DFT results

* MoReSe4 (P-6m2, #187): LDA volume of the conventional unit cell 113.8 Å³, number of formula units Z 1
* orthorhombic perovskite lanthanum gallate: AM05 volume of the conventional unit cell 235.8 Å³, number of atoms in the cell 20
* Cu7HfMo3O16(CO4) (P1, #1): HSE volume of the conventional unit cell 436.2 Å³, number of atoms in the cell 32
* Y2InGa3N6 (P31m, #157): GGA-PBEsol volume of the conventional unit cell 169.7 Å³, number of formula units Z 1, volume per atom 14.14 Å³
* Ca3YRu4Ge2Si2 (P4mm): r²SCAN volume of the conventional unit cell 240.6 Å³, number of atoms in the cell 12, volume per atom 20.05 Å³
* Nd2InAl (P4/mmm, #123): PET-OMat-S (machine-learned potential) volume of the conventional unit cell 110.2 Å³, number of formula units Z 1
* PdNi3Au3In5 (P3m1, #156): PET-OMat-S (machine-learned potential) volume of the conventional unit cell 236.0 Å³, number of atoms in the cell 12
* K2ThGe2O6 (C2/m): r²SCAN volume of the conventional unit cell 375.3 Å³, number of atoms in the cell 22
* Zr4CoPd (I422, #97): GGA-PBEsol volume of the conventional unit cell 222.9 Å³, number of formula units Z 2, volume per atom 18.57 Å³
* Ga4Al2P3Sb3 (Pm): GGA-PBEsol volume of the conventional unit cell 291.4 Å³, number of formula units Z 1
* PtCuAl3 (P3m1, #156): r²SCAN volume of the conventional unit cell 76.94 Å³, number of atoms in the cell 5
* Pt2ReGa (Fm-3m, #225): SevenNet-0 (machine-learned potential) volume of the conventional unit cell 251.9 Å³, number of formula units Z 4
* Sc2ZrTiCo4 (P4/mmm, #123): r²SCAN (remark: doubtful) volume of the conventional unit cell 121.4 Å³, number of atoms in the cell 8, volume per atom 15.17 Å³
* BaRh2F12 (P-1, #2): LDA volume of the conventional unit cell 182.9 Å³, number of formula units Z 1
* Mn2(BO3)(CO3) (P1, #1): r²SCAN volume of the conventional unit cell 96.80 Å³, number of atoms in the cell 10
* Sc4Rh2CoPd (C2/m): r²SCAN volume of the conventional unit cell 265.0 Å³, number of formula units Z 2
* manganese telluride (P63/mmc, #194): GGA-PBEsol volume of the conventional unit cell 84.52 Å³, number of formula units Z 2
* La32N31Te (Pm-3m): r²SCAN volume of the conventional unit cell 1224 Å³, number of formula units Z 1
* B1 scandium nitride: optB86b-vdW volume of the conventional unit cell 90.66 Å³, number of atoms in the cell 8
* FeCoB2 (P21/m): PET-OMat-S (machine-learned potential) volume of the conventional unit cell 62.77 Å³, number of formula units Z 2
* Pd4CuAl3 (P4/mmm): r²SCAN volume of the conventional unit cell 111.2 Å³, number of atoms in the cell 8, volume per atom 13.90 Å³
* Sr2OsGa (R3m, #160): r²SCAN volume of the conventional unit cell (hexagonal axes) 398.3 Å³, number of atoms in the cell 12, volume per atom 33.20 Å³
* silver dithionate (P21/m, #11): PBE+D3(BJ) volume of the conventional unit cell (Z = 4) 256.3 Å³, volume per atom 12.82 Å³
* Cs2MgSiS4 (C2, #5): GGA-PBE volume of the conventional unit cell 530.7 Å³, number of atoms in the cell 16
* HClO (Cc): r²SCAN+D4 volume of the conventional unit cell 230.6 Å³, number of atoms in the cell 12
* InAlF4 (C2/m, #12): r²SCAN+rVV10 volume of the conventional unit cell 358.8 Å³, number of formula units Z 4
* Ni2FeAl (Fm-3m, #225): r²SCAN volume of the conventional unit cell (Z = 4) 185.6 Å³
* CuNi2S4 (Cmmm, #65): r²SCAN volume of the conventional unit cell 436.0 Å³, number of formula units Z 4
* Rb2TlGaCl6 (P4/mmm, #123): r²SCAN volume of the conventional unit cell (Z = 1) 305.1 Å³
* C24H14N2 (P21, #4): r²SCAN+rVV10 volume of the conventional unit cell (Z = 2) 811.2 Å³
* Fe2IrAl (F-43m): r²SCAN volume of the conventional unit cell 204.8 Å³, number of formula units Z 4
* NaCu4Sb2 (R-3m): r²SCAN volume of the conventional unit cell (hexagonal axes, 21 atoms) 395.9 Å³, volume per atom 18.85 Å³